Simulation summary

BAlP2 [P-4m2] by PBEsol → entropy at 298.15 K 65.40 J/(mol K)
wurtzite BeO [P63mc] by PBEsol → entropy at 298.15 K 14.212 J/(mol K); vs observed: standard entropy = 3.37 cal/(mol K) (bromellite, 298 K)
rubidium palladium carbide (Rb2PdC2) [P-3m1] by PET-OMAD-S (machine-learned potential) → entropy at 298.15 K 190.35 J/(mol K)
wurtzite AlSb [P63mc] by PET-OMAD-S (machine-learned potential) → entropy at 298.15 K 67.34 J/(mol K); vs observed: AlSb (F-43m): standard entropy = 15.53 cal/(mol K) (298 K)
NaInO2 [R-3m] by LDA → entropy at 298.15 K 84.84 J/(mol K)
CuAu-ordered GaP0.5As0.5 [P-4m2] by PBEsol → entropy at 298.15 K 59.38 J/(mol K)
AlB2-type YB2 [P6/mmm] by PET-OMAD-S (machine-learned potential) → entropy at 298.15 K 45.99 J/(mol K)
intermetallic CuAl3 [I4/mmm] by PBEsol → entropy at 298.15 K 124.08 J/(mol K)
3R-AlCuO2, at p = 2 GPa by PET-OMAD-S (machine-learned potential) → entropy at 298.15 K 66.36 J/(mol K); vs observed: AlCuO2 (R-3m) at ambient pressure: standard entropy = 67 J/(mol K) (298 K)
TaZrCN [P4/mmm] by PET-OMAD-S (machine-learned potential) → entropy at 298.15 K 82.52 J/(mol K)
anatase-type SnO2 [I41/amd] by PBEsol → entropy at 298.15 K 58.44 J/(mol K); vs observed: SnO2 (tetragonal, P42/mnm): standard entropy = 49 J/(mol K) (298.15 K)
Ga2NAs [P-4m2] by PET-OMAD-S (machine-learned potential) → entropy at 298.15 K 103.48 J/(mol K)